Calculations on NbP2 (niobium diphosphide) (space group C2/m) with r2SCAN yield a pressure derivative of the highest mode frequency of 4.3 cm-1/GPa, a Grüneisen parameter of the highest-frequency mode of 1.56, a lowest mode Grüneisen parameter γi, excluding modes below 50 cm-1 of -0.1 and a bulk modulus of 158 GPa.
Calculations on NaLiHfBr6 (space group P-31c) with r2SCAN+rVV10 yield an in-plane (ab) hole effective mass of 12 m₀ and a hole effective mass along c of 1.1 m₀.
With HSE06, we obtain for the cadmium iridium oxide Cd3IrO6 (space group Ia-3) a computed band-gap energy of 1.55 eV.
Calculations on hole transport in cubic cesium strontium chloride with HSE06 + spin-orbit coupling yield a thermoelectric power at 900 K and a carrier density of 1e+18 cm⁻³ of 845 μV/K, a thermoelectric power at 900 K and a carrier density of 1e+19 cm⁻³ of 647 μV/K, a thermoelectric power at 900 K and a carrier density of 1e+20 cm⁻³ of 448 μV/K and a thermoelectric power at 900 K and a carrier density of 1e+21 cm⁻³ of 251 μV/K.
Calculations on WMnIr6 intermetallic (space group P-6m2) with r2SCAN yield a logarithmic volume derivative of the magnetic moment of 0.97 and a K of 332 GPa.
Calculations on the Rh(111)/β-silicon nitride-structured Si3N4(10−10) interface with r2SCAN+rVV10 (remark: this method failed its lab check) yield an interfacial cleavage energy of 2.67 J/m^2, a work of adhesion (capped at twice the metal surface energy) of 2.67 J/m^2 and a contact angle of 90 deg.
Calculations on the (110) surface of BiF5 (bismuth(V) fluoride) (space group I4/m) (F-terminated, with F and BiF beneath, from the bulk band edges) with r2SCAN+rVV10 yield an E_vac − E_VBM of 11.07 eV.
Calculations on the strontium iron scandium oxide Sr3Fe2ScO9 (space group P-3m1) with r2SCAN+U yield a real permittivity ε′ at 633 nm of 3.8 and an Im(ε) at 633 nm of 3.8.
With r2SCAN, we obtain for amorphous Cu50Ti37Hf13 (remark: a learned potential made the glass) a density ρ of 8.037 g/cm^3, a mean coordination number (MCN) of 12.287, a mean bond length of 2.768 Å and a formation energy of 0.004 eV atom⁻¹.
Calculations on a random alloy of Ti5Se3Te (space group I4/m) with r2SCAN yield a site-averaged size of the atomic-sphere spin moment on titanium of 0.52 Bohr magnetons.
Calculations on La2Au4Zn3Sn (space group P-4m2) with r2SCAN yield a number of electrons in occupied 5d states per La atom of 2.3, an occupied La 5d band center relative to the Fermi level of -2.45 eV, a number of electrons in occupied 4f states per La atom of 0.2, an occupied La 4f band center relative to the Fermi level of -1.86 eV, a number of electrons in occupied 5d states per Au atom of 9.7 and an occupied Au 5d band center relative to the Fermi level of -4.97 eV.
Calculations on the thallium manganese iron chloride TlMnFeCl6 (space group P312) with r2SCAN+U+rVV10 yield an electron band mass of 46.00 m₀.
Calculations on Ca12Al14O33 (dodecacalcium hepta-aluminate) (space group I-4) with r2SCAN yield a DOS effective mass md* of the conduction band of 0.54 m₀, a Nc at 300 K of 9.9e+18 cm⁻³, an energy difference between the first and second conduction bands of 1.24 eV, a hole density-of-states effective mass of 26 m₀, an effective valence band density of states (300 K) of 3.3e+21 cm⁻³ and an energy separation ΔE to the next valence band of 0.00 eV.
With r2SCAN+DMFT at 600 K, paramagnetic, we obtain for ScTi4N5 (space group R-3m) (double counting: following, bands: r2scan, kelvin: 600) a DMFT gap in the paramagnetic phase of 0.0 eV, an effective mass enhancement from dynamical mean-field theory of 1.17, a DMFT Sommerfeld coefficient per mole of formula units of 10.5 mJ/(mol K²), a DMFT persistent local moment of 0.09 Bohr magnetons and an equal-time local moment from DMFT of 1.416 Bohr magnetons.
Calculations on the 193Ir Mössbauer spectrum of BaIrPd2Ga4 intermetallic (space group R-3m) with r2SCAN yield an isomer shift at Ir nuclei with respect to a metallic Ir absorber of -0.69 mm/s.
With HSE06, we obtain for K2SiP2 (space group Ibam) a magnetic moment of 0.00 μB/atom.